Computed values

WC run on LiCuO2 [C2/m, monoclinic] finished: unit cell volume (8 atoms) = 74.19 Å³
PBEsol run on V3Fe [Pm-3n, cubic] finished: unit cell volume (Z = 2) = 96.67 Å³
r2SCAN run on Gd4AuO4N [P-3m1, trigonal] finished: unit cell volume (10 atoms) = 168.0 Å³
PBE+D3(BJ) run on B3 magnesium sulphide finished: unit cell volume (Z = 4) = 177.8 Å³